formula	space group	method	least direct gap by evGW0 [eV]
B11PSi2	Cm	evGW0 from r2SCAN	3.45